With r²SCAN+rVV10, we obtain for Sr2MgAg3Bi4 (P-4m2) a bare Drude plasma energy of 3.98 eV, a minimum unscreened plasma energy over polarizations of 0.86 eV, an energy of the lowest-lying plasmon of 11.33 eV, an αs (opaque sample) of 51 %, a visible light transmittance of a 10 nm film of 25 % and a width of the hyperbolic region of 0.75 eV. With r2SCAN, we obtain for FeCo2Ir (P4/mmm) a bare Drude plasma energy of 6.45 eV, a minimum unscreened plasma energy over polarizations of 6.40 eV, an energy of the lowest-lying plasmon of 20.54 eV, a quasi-static Q_LSPR (−ε1/ε2) at 633 nm of 0.33, an αs (opaque sample) of 33 % and a visible light transmittance of a 10 nm film of 16 %. Calculations on TaVNi (Amm2) with r2SCAN yield a bare Drude plasma energy of 2.02 eV, a minimum unscreened plasma energy over polarizations of 1.68 eV, an energy of the lowest-lying plasmon of 20.49 eV, a quasi-static Q_LSPR (−ε1/ε2) at 633 nm of 0.11, an αs (opaque sample) of 36 % and a visible light transmittance of a 10 nm film of 16 %. Calculations on SrCu2Zn9 (I41/amd) with r2SCAN yield a bare Drude plasma energy of 4.29 eV, a minimum unscreened plasma energy over polarizations of 3.27 eV, an energy of the lowest-lying plasmon of 11.93 eV, a quasi-static Q_LSPR (−ε1/ε2) at 633 nm of 0.41, an αs (opaque sample) of 30 % and a visible light transmittance of a 10 nm film of 15 %. With r2SCAN, we obtain for Mg5TiPt6 (Immm) a bare Drude plasma energy of 4.82 eV, a minimum unscreened plasma energy over polarizations of 2.90 eV, an energy of the lowest-lying plasmon of 16.68 eV, a quasi-static Q_LSPR (−ε1/ε2) at 633 nm of 0.34, an αs (opaque sample) of 35 % and a visible light transmittance of a 10 nm film of 21 %. Calculations on NbFeRuSn (F-43m) with r2SCAN yield a bare Drude plasma energy of 2.48 eV, an energy of the lowest-lying plasmon of 20.10 eV, an αs (opaque sample) of 47 %, a visible light transmittance of a 10 nm film of 19 % and an average interband dielectric loss factor ε″ over the 800–2500 nm band of 29. Calculations on Ba2Rh4BiSb3 (P-4m2) with r2SCAN yield a bare Drude plasma energy of 3.72 eV, a minimum unscreened plasma energy over polarizations of 1.84 eV, an energy of the lowest-lying plasmon of 12.68 eV, a quasi-static Q_LSPR (−ε1/ε2) at 633 nm of 0.16, an αs (opaque sample) of 44 % and a visible light transmittance of a 10 nm film of 41 %. With r2SCAN, we obtain for Sc4Pt3Cu (Pm) a bare Drude plasma energy of 3.37 eV, a minimum unscreened plasma energy over polarizations of 2.58 eV, an energy of the lowest-lying plasmon of 12.00 eV, an αs (opaque sample) of 43 %, a visible light transmittance of a 10 nm film of 31 % and a width of the hyperbolic region of 0.00 eV.